With DFT-HSE06, we obtain for AmBa2Cu2NbO8 in P4/mmm a computed bandgap energy of 1.41 eV.